{"compound": "BaPtGe3", "space_group": "I4mm", "method": "DFT-r2SCAN", "phonon energy at 50% accumulation of the 77 K electrical resistivity [meV]": 13}
{"compound": "Rh7Zn5B3", "space_group": "Pmma", "method": "DFT-PBEsol", "phonon energy at 50% accumulation of the 77 K electrical resistivity [meV]": 15}
{"compound": "LaIrAs", "space_group": "I41md", "method": "PBEsol + spin-orbit coupling", "phonon energy at 50% accumulation of the 77 K electrical resistivity [meV]": 8.4}
{"compound": "ErNiGa", "space_group": "Pnma", "method": "DFT-r2SCAN", "phonon energy at 50% accumulation of the 77 K electrical resistivity [meV]": 9.4}